Calculated properties

Task: estimate the MACE-MPA-0 (machine-learned potential) result for tetragonal Sn3Pb3S2Te4 (space group No. 99).
Answer: unit cell volume 379.8 Å³, number of atoms in the cell 12 and volume per atom 31.65 Å³

Q: What does PBEsol give for monoclinic ordered Mg0.5Cd0.5S0.75Se0.25 (space group No. 8)?
A: The cell volume V is 390.9 Å³ and the number of atoms in the cell is 16.

Task: estimate the r²SCAN result for orthorhombic AuTlNa2O2 (space group No. 58).
Answer: unit cell volume (Z = 2) 207.8 Å³

Task: estimate the r²SCAN result for orthorhombic Zn6IrRh5 (space group No. 65).
Answer: unit cell volume (24 atoms) 320.2 Å³ and volume per atom 13.34 Å³